{"formula": "Be₃WN₄ (beryllium tungsten nitride)", "sg": "P-43m, No. 215", "xc": "DFT (r2SCAN)", "Fröhlich αe": 1.77, "electron Fröhlich polaron binding energy E_pol [meV]": 201.3, "hole Fröhlich coupling constant α": 0.98, "binding energy of the large hole polaron [meV]": 109.6, "effective mass of the large hole polaron [m₀]": 1.157}